Calculated properties

[r2SCAN] La₃AlGe (Fmmm): cell volume per atom = 28.6 Å3/atom
[r2SCAN] Sr₂Pt₂Au (C2/c): avg. Bader charge (Sr) = 1.38 e, avg. Bader charge (Pt) = -1.01 e, avg. Bader charge (Au) = -0.75 e
[r2SCAN] MgZnPdF₆ (P3̄1c): one-dimensional r.m.s. amplitude of vibration of magnesium atoms at 298 K = 0.086 Å, one-dimensional r.m.s. amplitude of vibration of zinc atoms at 298 K = 0.088 Å, one-dimensional r.m.s. amplitude of vibration of palladium atoms at 298 K = 0.075 Å, one-dimensional r.m.s. amplitude of vibration of fluorine atoms at 298 K = 0.102 Å
[r²SCAN+rVV10] In₃AsP₂ (Cc), at 300 K: lattice heat conductivity = 32 W/(m K), lattice contribution to thermal conductivity in the isotopically pure limit = 32 W/(m K), lattice thermal conductivity κ_L for 100 nm grains = 7.0 W/(m K), lattice thermal diffusivity = 22 mm²/s, constant-volume volumetric heat capacity ρc_v = 1.45 MJ/(m³ K), heat-capacity-weighted anharmonic phonon linewidth as a percentage of frequency = 0.68
[r2SCAN] Zr₂V₃Co (R3̄m): CIELAB lightness = 82, CIELAB a* = 2, b* (CIELAB color) = 4, C*_ab = 5
[r2SCAN] Rh₅GeSi₂ (P2/m): incompressibility = 201 GPa
[r²SCAN+rVV10] TiN(001) bonded to PtSi(011) (MnP structure): interfacial work of separation = 1.73 J m-2, effective work of adhesion min(W_sep, 2γ_metal) = 1.73 J m-2, contact angle = 92 deg, vertical distance across the interface = 1.95 Å
[HSE06] K₂PbSb₂ (Ibam): cell volume per atom = 42.3 Å3/atom
[r2SCAN] CaCoSi₃ (I4mm): λ at the reflectance dip = 400 nm, R_min at the reflectivity dip = 46 %
[r2SCAN] CaYRh₄ (F4̄3m): cell volume per atom = 17.6 Å3/atom
[r²SCAN+U] Ni₂Co₃Te₃O₁₆ (Cm): C11 = 253 GPa, C12 = 78.1 GPa, C13 = 59.5 GPa, C22 = 289 GPa, C23 = 63.2 GPa, C33 = 130 GPa
[r2SCAN] SrCa₃O₄ (Pm3̄m), at 300 K: percentage ratio of third-order to harmonic forces under classical thermal sampling = 14, four-phonon share of heat-carrying phonon scattering in per cent = 9, wave-like tunneling share of κ_L in percent = 3